Simulation summary

C9H9Br3 (space group P-1); r²SCAN+rVV10; ΔE(VB1–VB2) 0.00 eV
C<sub>12</sub>H<sub>11</sub>Br<sub>2</sub>NO<sub>2</sub> (space group P-1, No. 2); r²SCAN+rVV10; ΔE(VB1–VB2) 0.24 eV
InGeO<sub>3</sub> (space group C2/c, No. 15); DFT-r2SCAN; ΔE(VB1–VB2) 0.53 eV
Rb<sub>5</sub>LaMo<sub>4</sub>O<sub>16</sub> (space group P2/m, No. 10); DFT-r2SCAN; ΔE(VB1–VB2) 0.00 eV
Ag₂CeTl₂S₄ (space group C2/m); r²SCAN+rVV10; ΔE(VB1–VB2) 0.07 eV
KNaTeO₃·3H₂O (space group P31c); DFT-r2SCAN; ΔE(VB1–VB2) 0.39 eV
CsLiTiSe<sub>3</sub> (space group Cmcm, No. 63); r²SCAN+rVV10; ΔE(VB1–VB2) 0.04 eV
C<sub>15</sub>H<sub>18</sub>BrNO<sub>3</sub> (space group P2<sub>1</sub>, No. 4); r²SCAN+rVV10; ΔE(VB1–VB2) 0.09 eV
MgSe<sub>2</sub> (space group Pnnm, No. 58); DFT-r2SCAN; ΔE(VB1–VB2) 0.00 eV
Rb<sub>3</sub>NpO<sub>4</sub>(OH)<sub>2</sub>·H<sub>2</sub>O (space group P2<sub>1</sub>/c, No. 14); DFT-r2SCAN; ΔE(VB1–VB2) 0.00 eV
Li<sub>3</sub>YSc<sub>2</sub>Te<sub>6</sub> (space group C2/m, No. 12); r²SCAN+rVV10; ΔE(VB1–VB2) 0.00 eV
C<sub>5</sub>H<sub>7</sub>Cl<sub>2</sub>NO<sub>2</sub> (space group P2<sub>1</sub>/c, No. 14); r²SCAN+rVV10; ΔE(VB1–VB2) 0.00 eV